Calculated properties

Calculations on monoclinic CrTi2S6 in C2/m with r2SCAN+rVV10 yield a monolayer total magnetic moment of 2.44 μB per formula unit, a monolayer thickness t (top to bottom atomic plane) of 2.86 Å, a layer strain upon isolation from the bulk of -0.4 %, a bulk interlayer spacing of 5.91 Å and a minimum interlayer atom–atom distance of 3.59 Å.